formula  space group  functional  remark  result
Nb12RuAu3  Pmmm  DFT (r2SCAN)  -  formation energy -0.2 eV per atom
tetragonal Ru2Ge3  -  DFT (r2SCAN)  has imaginary modes  most imaginary phonon frequency -17 cm-1; highest phonon frequency 351 cm-1; highest longitudinal phonon frequency at gamma 351 cm-1
Rb3TlBe2F8  P-3m1, No. 164  DFT (r2SCAN)  -  formation energy -3.1 eV per atom
Gd3AlC  Pm-3m, No. 221  DFT (r2SCAN)  -  plasma frequency 0.46 eV; rms Fermi velocity 2.01 ×10⁵ m/s; resistivity times mean free path 528 ×10⁻¹⁶ Ω m²